We ran r²SCAN on ErNiSn4 in Cmmm and found that its shear modulus is 38 GPa and its elastic modulus is 97 GPa.

We ran r²SCAN on Ca8ZnAg3 in P422 and found that its volumetric mass density is 3.163 g/cc, its mean nearest-neighbor separation is 3.213 angstrom, its lattice parameter a is 7.478 angstrom, its unit-cell parameter c is 6.661 angstrom, its average distance from Ag to its 10 nearest neighbors is 3.246 angstrom and its average distance from Zn to its 10 nearest neighbors is 3.233 angstrom.

We ran GGA-PBEsol on wurtzite GaN in P63mc and found that its min. optical phonon freq. at Γ (imag. as negative) is 137.9 cm-1.

We ran WC on MgCd5S6 in Cm and found that its V/N is 24.6 Å³/atom.

When BaAgCu2Cl6 in P-1 is calculated with r2SCAN+U+rVV10, the PDOS(EF) of silver 4d orbitals per eV per atom of Ag is 0.25, the PDOS(EF) of barium 5d orbitals per eV per atom of Ba is 0.036, the PDOS(EF) of copper 3d orbitals per eV per atom of Cu is 1.14 and the PDOS(EF) of chlorine 3p orbitals per eV per atom of Cl is 0.25.

We ran HSE on PtRuO4 in I4_1md and found that its theoretical smallest direct band-gap energy Eg,dir is 1.91 eV.

When V4GeC2P in P-6m2 is calculated with r²SCAN, the L* (CIELAB colour) is 76, the redness (a*) is 0.00, the color parameter b* is 6 and the chroma C* is 6.

When orthorhombic Pb2OClF (010)/cubic germanium (110), fit 3 is calculated with r2SCAN+rVV10 with HSE06 band edges, the band offset VBM(film) − VBM(substrate) is -2.26 eV and the band offset CBM(film) − CBM(substrate) is 0.402 eV.

When Co2Ni2Rh in C2/m is calculated with r²SCAN (remark: metallic, and in good metals electrons carry most of the heat), the Pugh's ratio B/G is 2.36, the compressional wave velocity is 5.99 km s⁻¹, the sound velocity vT (shear mode) is 3.12 km s⁻¹, the mean acoustic wave velocity is 3.49 km s⁻¹, the Debye temperature (ΘD) is 461 K and the lower limit of lattice thermal conductivity is 1.3 W/(m·K).

We ran r²SCAN on ZrCoB4 in Pbam and found that its absolute value of the nuclear quadrupole coupling constant of cobalt is 38.1 MHz and its highest-frequency Co NQR line is 7.66 MHz.

We ran HSE on Li2NpO4 in Pnma and found that its theoretical smallest direct band-gap energy Eg,dir is 3.71 eV.

We ran r2SCAN+rVV10 on La4GeAs2Se in P2/m and found that its volume-normalised absorption cross-section of a small spherical particle in water over 400–700 nm is 13 μm²/μm³ and its volume-normalised absorption cross-section of a small spherical particle in water over 700–1350 nm is 7.5 μm²/μm³.